We ran r²SCAN on Sc3CuSe (C2/m) and found that its states at the Fermi level per eV per atom of its element (Sc 3d) is 0.66, its states at the Fermi level per eV per atom of its element (Cu 3d) is 0.077 and its states at the Fermi level per eV per atom of its element (Se 4p) is 0.032.